DFT results

[DFT (r2SCAN)] YCO3F [P-62m]: highest frozen-ion linear electro-optic coefficient = 0.27 pm/V